r2SCAN+rVV10 gives glassy HfYAlLaON (21.9 at.% Hf, 10 at.% Y, 3.3 at.% Al, 1.9 at.% La, 55.3 at.% O and 7.5 at.% N) (remark: a learned potential made the glass) a density of 7.789 g/cm3, a tensile modulus of 138.489 GPa, an average cation CN of 6.162, an average bond distance of 2.173 angstrom and a formation energy per atom (E_form) of -3.466 eV per atom.

r²SCAN gives Ni5Ge3 in Cm a density of 8.64 g/cm3, a decomposition energy ΔEd (compound minus competing phases) of 36 meV/atom, an E_coh per atom of 4.60 eV per atom and a density of states at the Fermi level of 0.52 per eV per atom.

r²SCAN gives ScAgZn6 in Cmmm (Cmmm order) a density of 7.172 g/cm3, a mean NN distance of 2.737 angstrom, an a-axis lattice constant of 5.702 angstrom, a lattice parameter b of 16.62 angstrom and a lattice constant c of 7.988 angstrom.

r²SCAN gives amorphous Fe70B22Nb8 (remark: a learned potential made the glass) a density of 7.43 g/cm3.

HSE gives Ba₂Y₂Te₃SeH₂ in Fmmm, orthorhombic a density of 5.083 g/cm3, a mean NN distance of 2.768 angstrom, an a-axis lattice constant of 8.690 angstrom, a lattice parameter b of 11.57 angstrom, a lattice constant c of 11.91 angstrom and an average bond length from Se to its 2 closest atoms of 2.776 angstrom.

r²SCAN predicts that PbHg₂O₄ in C2/m, monoclinic has a density of 10.18 g/cm3, a decomposition energy ΔEd (compound minus competing phases) of 27 meV/atom and an E_coh per atom of 2.78 eV per atom.

r²SCAN predicts that NpGa₃ in Pm3̄m, cubic has a density of 9.57 g/cm3.

r²SCAN predicts that BaAlTaO₅ in Cmce, orthorhombic has a density of 6.68 g/cm3, a decomposition energy ΔEd (compound minus competing phases) of 46 meV/atom and an E_coh per atom of 6.74 eV per atom.

r2SCAN+U gives SrCoCmO₄ in I4mm, tetragonal a density of 8.79 g/cm3, a net magnetisation of 0.00 μB per formula unit and a formation energy with SOC of -2.627 eV per atom.

r2SCAN+rVV10 predicts that glassy zinc gallium tin indium oxide (Ga/(Zn+Ga+Sn+In) = 0.22, Sn/(Zn+Ga+Sn+In) = 0.18, In/(Zn+Ga+Sn+In) = 0.12) (remark: a learned potential made the glass) has a density of 5.889 g/cm3, a tensile modulus of 105.230 GPa, an average cation CN of 4.763, an average bond distance of 2.009 angstrom and a formation energy per atom (E_form) of -1.743 eV per atom.

GGA-PBEsol predicts that Cr₂Ru in Fd3̄m, cubic has a density of 9.53 g/cm3, a decomposition energy ΔEd (compound minus competing phases) of 36 meV/atom and a density of states at the Fermi level of 0.77 per eV per atom.

r2SCAN+rVV10 gives SbAsSe₄ in C2/m, monoclinic a density of 5.40 g/cm3, a decomposition energy ΔEd (compound minus competing phases) of 43 meV/atom and an E_coh per atom of 2.91 eV per atom.